{"compound": "hexagonal BiPd4Te3", "space_group": "#187", "method": "r²SCAN", "volume of the unit cell [Å³]": 175.7, "number of formula units Z": 1}
{"compound": "trigonal Zr3NbAl2C2", "space_group": "#156", "method": "MACE-MPA-0 (machine-learned potential)", "volume of the unit cell (8 atoms) [Å³]": 132.8}
{"compound": "tetragonal Pt5Al", "space_group": "#123", "method": "PBEsol", "unit cell volume (Z = 1) [Å³]": 88.26, "volume per atom [Å³]": 14.71}
{"compound": "tetragonal K2BaSnTe4", "space_group": "#121", "method": "r²SCAN", "unit-cell volume [Å³]": 610.7, "number of atoms in the cell": 16, "volume per atom [Å³]": 38.17}